- Sc5S4Cl2 [P-3m1]: r²SCAN unit cell volume (11 atoms) 213.4 Å³
- MgAl3SnN5 [P21]: r²SCAN unit cell volume (40 atoms) 467.2 Å³